* monoclinic Bi2SbTe6Tl3 (C2/m): r2SCAN+rVV10 CBM effective mass 0.15 m_e
* orthorhombic BC4LiO8 (Pnma): r2SCAN CBM effective mass 6.50 m_e
* monoclinic La2NpRb3S6 (C2/m): r2SCAN+rVV10 CBM effective mass 0.65 m_e
* monoclinic GeK3Se3 (C2/m): r2SCAN+rVV10 CBM effective mass 0.67 m_e
* monoclinic I2Sn3Te2 (C2/m): r2SCAN+rVV10 CBM effective mass 0.31 m_e
* tetragonal LiNd5S8 (I-4): r2SCAN CBM effective mass 0.65 m_e
* cubic Ag3NaS4Ti (P-43m): LDA CBM effective mass 0.54 m_e
* Rb2Mg5P4 (Cmcm): r2SCAN CBM effective mass 0.24 m_e
* trigonal MgS14Si2Y6 (P3): r2SCAN CBM effective mass 0.92 m_e
* orthorhombic Cd4PbSe5 (Imm2): LDA CBM effective mass 0.59 m_e
* monoclinic BaCaSr2Te4 (P2/m): optB88-vdW (remark: doubtful) CBM effective mass 0.36 m_e
* CuNi2(PO4)2 (P21/c): r2SCAN+U CBM effective mass 6.60 m_e